Calculated properties

## TaLi₅O₅ in No. 15
r²SCAN results
average Li vibrational frequency ω_av: 402 cm-1
average Ta vibrational frequency ω_av: 188 cm-1
average O vibrational frequency ω_av: 431 cm-1

## Mn2Pd5As in Pbam
r²SCAN results
magnitude of C_Q(As): 36.6 MHz
As NQR frequency ν_NQR (highest line): 18.3 MHz

## Sn₂Au₂Sr in No. 11
r²SCAN results
Sr 4d PDOS at E_F (states/eV/Sr atom): 0.36
Au 5d PDOS at E_F (states/eV/Au atom): 0.10
Sn 5s PDOS at E_F (states/eV/Sn atom): 0.071
Sn 5p PDOS at E_F (states/eV/Sn atom): 0.49

## PbUF6 in Fm-3m
r²SCAN+U results
DOS effective mass m_d* of the conduction band: 11 m_e
effective density of states at the conduction band edge at 300 K: 9.4e+20 cm⁻³
splitting between the lowest CB and the next like-spin CB: 0.00 eV
separation between the spin-up and spin-down conduction band minima: 0.70 eV
valence-band density-of-states effective mass: 23 m_e
hole effective density of states (Nv) at 300 K: 2.8e+21 cm⁻³